Calculated properties

At the hybrid DFT (HSE06) level, BaAgAuSnSe4 (C2) shows an ε_inf of 6.84, a n of 2.62, a linear birefringence of 0.331, a below-gap reflectance of 0.200 and an electronic polarizability α_e of 35.8 Å³ per formula unit.

At the hybrid DFT (HSE06) level, orthorhombic perovskite yttrium indium oxide shows an ε_inf of 4.02, a n of 2.01, a linear birefringence of 0.040, a below-gap reflectance of 0.112 and an electronic polarizability α_e of 7.74 Å³ per formula unit.

According to DFT (r2SCAN), BaY2PdO5 (P4/mbm) has an ε_inf of 5.05, an ionic dielectric constant of 18.3, a n of 2.25, a linear birefringence of 0.128, a below-gap reflectance of 0.148 and an electronic polarizability α_e of 17.1 Å³ per formula unit.

According to hybrid DFT (HSE06), double perovskite Sr2HoSbO6 has an ε_inf of 3.58, a n of 1.89, a linear birefringence of 0.008, a below-gap reflectance of 0.095 and an electronic polarizability α_e of 15.4 Å³ per formula unit.

At the hybrid DFT (HSE06) level, CsK2Fe3(P2O7)2Cl (P-1) shows an ε_inf of 2.63, a n of 1.62, a linear birefringence of 0.052, a below-gap reflectance of 0.056 and an electronic polarizability α_e of 31.5 Å³ per formula unit.

At the hybrid DFT (HSE06) level, γ-LiAlSiO4 shows an ε_inf of 2.41, a n of 1.55, a linear birefringence of 0.009, a below-gap reflectance of 0.047 and an electronic polarizability α_e of 6.15 Å³ per formula unit. Experiment gives LiAlSiO4 (eucryptite) a size of the birefringence of 0.014 (at 589 nm). Experiment gives LiAlSiO4 (α-eucryptite) a refractive index of 1.572 (single crystal, at 589 nm, single value).

According to r2SCAN+U and HSE06, LaFeGe2O7 (P2_1/c) has an ε_inf of 3.71, an ionic dielectric constant of 7.67, a n of 1.93, a linear birefringence of 0.102, a below-gap reflectance of 0.100 and an electronic polarizability α_e of 16.2 Å³ per formula unit.

At the DFT (r2SCAN) level, Cu3ScS3 (R-3) shows an ε_inf of 10.5, an ionic dielectric constant of 9.19, a n of 3.24, a linear birefringence of 0.267, a below-gap reflectance of 0.279 and an electronic polarizability α_e of 20.6 Å³ per formula unit.

At the hybrid DFT (HSE06) level, NbSeI (R3m) shows an ε_inf of 7.86, a n of 2.80, a linear birefringence of 0.086, a below-gap reflectance of 0.225 and an electronic polarizability α_e of 13.2 Å³ per formula unit.

According to hybrid DFT (HSE06), BaCa2MgSi2O8 (P-3) has an ε_inf of 3.04, a n of 1.74, a linear birefringence of 0.030, a below-gap reflectance of 0.073 and an electronic polarizability α_e of 16.7 Å³ per formula unit.

According to hybrid DFT (HSE06), BaCaMgSbAs (Cmc2_1) has an ε_inf of 8.33, a n of 2.89, a linear birefringence of 0.062, a below-gap reflectance of 0.236 and an electronic polarizability α_e of 25.8 Å³ per formula unit.

According to hybrid DFT (HSE06), Tl3BS3 (P21/m) has an ε_inf of 6.84, a n of 2.61, a linear birefringence of 0.286, a below-gap reflectance of 0.200 and an electronic polarizability α_e of 28.7 Å³ per formula unit.

According to r2SCAN+U and HSE06, Ag2CuFeF7 (C2/c) has an ε_inf of 2.70, an ionic dielectric constant of 6.32, a n of 1.64, a linear birefringence of 0.054, a below-gap reflectance of 0.059 and an electronic polarizability α_e of 12.7 Å³ per formula unit.

At the DFT (r2SCAN) level, SrAg2GeSeS3 (P1) shows an ε_inf of 6.34, an ionic dielectric constant of 7.39, a n of 2.52, a linear birefringence of 0.261, a below-gap reflectance of 0.186 and an electronic polarizability α_e of 28.6 Å³ per formula unit.

According to hybrid DFT (HSE06), Ti2GeO6 (Ibam) has an ε_inf of 2.96, a n of 1.72, a linear birefringence of 0.028, a below-gap reflectance of 0.070 and an electronic polarizability α_e of 14.6 Å³ per formula unit.

At the DFT (r2SCAN) level, TlZnAsO4 (P2_1) shows an ε_inf of 3.54, an ionic dielectric constant of 9.26, a n of 1.88, a linear birefringence of 0.007, a below-gap reflectance of 0.094 and an electronic polarizability α_e of 12.3 Å³ per formula unit.